## rhombohedral ScRhZn₃Cd [R3m, #160]
mBEEF results
cell volume V (hexagonal axes, Z = 3): 282.5 Å³

## tetragonal LuSc₃In₄ [I4/mmm, #139]
PET-MAD-S 1.6 (machine-learned potential) results
cell volume V (16 atoms): 366.1 Å³

## monoclinic Cu₂₄As₇PoS₃₁Br [Cm, #8]
r2SCANh results
cell volume V: 2368 Å³
number of atoms in the cell: 128

## trigonal Ti₂HgCdB₃ [P-3m1, #164]
r2SCAN+rVV10 results
volume of the conventional unit cell (Z = 2): 177.1 Å³
volume per atom: 12.65 Å³

## tetragonal RbEu₂Nb₃O₁₀ [P4/mmm, #123]
PBE+U results
conventional cell volume (16 atoms): 246.4 Å³

## trigonal RaInGeH [P3m1, #156]
r2SCAN meta-GGA results
conventional cell volume (4 atoms): 101.9 Å³

## rhombohedral lithium antimonate (LiSbO₃) [R3c, #161]
r2SCAN meta-GGA results
unit cell volume (hexagonal axes): 306.9 Å³
number of atoms in the cell: 30
volume per atom: 10.23 Å³

## orthorhombic CaCuO₂ [Cmmm, #65]
DFT (PBEsol) results
conventional cell volume (16 atoms): 189.6 Å³

## MnCoAsF [Pmmn]
r2SCAN+rVV10 results
cell volume (Z = 2): 119.7 Å³

## trigonal Fe₂CoNi [P3m1, #156]
DFT (PBE) results
unit cell volume (Z = 1): 45.43 Å³

## K2NiF4-type Ca2GeO4 [I4/mmm]
DFT (PBEsol) results
unit cell volume (14 atoms): 162.2 Å³

## rhombohedral LaRu₂BiO₆ [R32, #155]
PET-OMat-S (machine-learned potential) results
volume of the unit cell (hexagonal axes, Z = 3): 372.8 Å³

## monoclinic AcGeO₂N [P2₁, #4]
r2SCAN meta-GGA results
volume of the unit cell: 160.7 Å³
number of atoms in the cell: 10
volume per atom: 16.07 Å³

## rhombohedral TlYS₂ [R-3m, #166]
DFT (PBE) results
unit-cell volume (hexagonal axes): 318.3 Å³
number of atoms in the cell: 12

## ScNbSe4 [C2/m]
r2SCAN meta-GGA results
volume of the unit cell (24 atoms): 676.1 Å³

## rhombohedral ScInO [R-3m, #166]
SevenNet-0 (machine-learned potential) results
remark: doubtful: it relaxed to a cell whose proportions differ from the given one's by over 8%
unit-cell volume (hexagonal axes): 341.9 Å³
number of atoms in the cell: 18
volume per atom: 18.99 Å³